First-principles data

r2SCAN+U predicts that yttrium iron garnet (Fe5Y3O12) has a magnetic moment of 5.0 μB per formula unit.